Computed values

formula	symmetry	theory	result
Al3PSb2	I-4m2, #119	PBEsol	unit cell volume (Z = 2) 311.1 Å³
AgAuPb4	I422, #97	MACE-MPA-0 (machine-learned potential)	unit cell volume (12 atoms) 322.6 Å³
Fe7Ga5Al19	R3, #146	r2SCAN	unit cell volume (hexagonal axes) 1295 Å³; number of atoms in the cell 93
NiCu3In2	P-3m1, #164	AM05	unit cell volume 84.84 Å³; number of formula units Z 1; volume per atom 14.14 Å³
Mn	Pm-3n	PBEsol	unit cell volume (8 atoms) 84.00 Å³
TlSe-type thallium indium telluride	-	PBEsol	unit cell volume (Z = 4) 498.9 Å³
Bi4Te3	R-3m, #166	r2SCAN+D3(BJ)	unit cell volume (hexagonal axes) 1471 Å³; number of atoms in the cell 42
Al2AsSb	R3m, #160	PBEsol	unit cell volume (hexagonal axes) 312.5 Å³; number of formula units Z 3
SrCuGe	P2_13, #198	PET-MAD-S 1.6 (machine-learned potential)	unit cell volume (12 atoms) 276.8 Å³
delta3-molybdenum mononitride	-	HSE06+D3	unit cell volume (Z = 8) 153.1 Å³
CsNpTiTe5	Pmma	r2SCAN+rVV10	unit cell volume (16 atoms) 544.8 Å³
Tb2SF4	R-3m, #166	PBE	unit cell volume (hexagonal axes, 21 atoms) 298.0 Å³
ScHfRuCu	F-43m, #216	PBEsol	unit cell volume 261.7 Å³; number of formula units Z 4; volume per atom 16.35 Å³
RbPHS3	C2/m, #12	r2SCAN	unit cell volume 570.2 Å³; number of atoms in the cell 24; volume per atom 23.76 Å³
CsLiTe	P63/mmc	HSE06	unit cell volume 226.2 Å³; number of atoms in the cell 6
Li2BeGe	F-43m, #216	MACE-MPA-0 (machine-learned potential)	unit cell volume 192.2 Å³; number of atoms in the cell 16
HfAuLi2	F-43m, #216	SCAN	unit cell volume (Z = 4) 259.6 Å³
PtNiCuAl3	P3m1, #156	EAM (force field)	unit cell volume 82.06 Å³; number of atoms in the cell 6
TiSSe	R3m, #160	PBE+D3(BJ)	unit cell volume (hexagonal axes) 177.1 Å³; number of atoms in the cell 9; volume per atom 19.68 Å³
BaPbSe3	C2/m, #12	PET-MAD-S 1.6 (machine-learned potential)	unit cell volume (20 atoms) 682.7 Å³
Ti2CO	I41/amd	r2SCAN	unit cell volume (16 atoms) 159.4 Å³; volume per atom 9.963 Å³
Ge3Cl8	P2_1/c, #14	rVV10	unit cell volume (22 atoms) 542.1 Å³
HfNbC2	R-3m, #166	MACE-MPA-0 (machine-learned potential)	unit cell volume (hexagonal axes) 142.9 Å³; number of atoms in the cell 12; volume per atom 11.91 Å³
Hf6Ga2B	P-62m, #189	r2SCAN	unit cell volume (9 atoms) 166.9 Å³; volume per atom 18.54 Å³